crystal & space group & functional & result \\
\hline
calcium palladium germanide CaPd2Ge & Pnma & r2SCAN meta-GGA & per-atom electron population of the occupied Pd(4d) states 9.4; occupied Pd 4d band centre relative to EF -3.11 eV; per-atom electron population of the occupied Ge(4s) states 1.5; occupied Ge 4s band centre relative to EF -9.07 eV; per-atom electron population of the occupied Ge(4p) states 3.2; occupied Ge 4p band centre relative to EF -3.17 eV \\
V4Pb3O3F19 & Cc & r2SCAN+U & per-atom electron population of the occupied O(2p) states 4.3; barycentre of the filled part of the O 2p band referenced to the valence band edge Ev -3.12 eV; per-atom electron population of the occupied F(2p) states 5.5; barycentre of the filled part of the F 2p band referenced to the valence band edge Ev -4.08 eV \\
Ti2NbGe & P4/mmm & r2SCAN meta-GGA & per-atom electron population of the occupied Ti(3d) states 2.9; occupied Ti 3d band centre relative to EF -1.37 eV; per-atom electron population of the occupied Nb(4d) states 4.4; occupied Nb 4d band centre relative to EF -1.47 eV; per-atom electron population of the occupied Ge(4s) states 1.4; occupied Ge 4s band centre relative to EF -9.03 eV \\
La2Pt6GeB & I4mm & r2SCAN meta-GGA & per-atom electron population of the occupied Ge(4s) states 1.3; occupied Ge 4s band centre relative to EF -10.24 eV; per-atom electron population of the occupied Ge(4p) states 2.8; occupied Ge 4p band centre relative to EF -4.62 eV; per-atom electron population of the occupied B(2p) states 2.4; occupied B 2p band centre relative to EF -4.74 eV \\